DFT results

Formula; Space group; Theory; Energy above the convex hull [meV atom⁻¹]; Cohesive energy [eV/atom]; Theoretical density [g/cm3]
C36H28CuN2O2; P-1; r2SCAN+rVV10; 179; 5.29; 1.48